* MnNi5Cu6 [Immm]: r2SCAN cell volume 268.9 Å³, number of formula units Z 2, volume per atom 11.20 Å³
* cubic Pd15Te4 [I-43d]: r2SCAN cell volume (76 atoms) 1261 Å³
* B1 TaC: LDA cell volume (Z = 4) 85.83 Å³, volume per atom 10.73 Å³
* monoclinic InAl2P3 [Cc]: PET-OMAD-S (machine-learned potential) cell volume (24 atoms) 526.4 Å³
* La2Pt3Ag3 [Amm2]: PET-OMat-S (machine-learned potential) cell volume 346.6 Å³, number of atoms in the cell 16
* tetragonal BeH2 [I-42d]: r2SCAN cell volume (12 atoms) 96.75 Å³, volume per atom 8.062 Å³
* tetragonal Sr2ScNbO6 [I4/m]: PBEsol cell volume 258.8 Å³, number of atoms in the cell 20
* monoclinic CdClI [C2/m]: rev-vdW-DF2 cell volume (Z = 4) 367.3 Å³, volume per atom 30.61 Å³